First-principles data

Compound  Symmetry  Case  Method  Result
VWRuPt intermetallic  Pmmm  -  DFT-r2SCAN  V 3d PDOS at E_F (states/eV/V atom) 1.08; W 5d PDOS at E_F (states/eV/W atom) 0.65; Ru 4d PDOS at E_F (states/eV/Ru atom) 0.54; Pt 5d PDOS at E_F (states/eV/Pt atom) 0.21
Hf2B3 (hafnium boride)  Cmcm  (010) surface  DFT-r2SCAN  work function 3.97 eV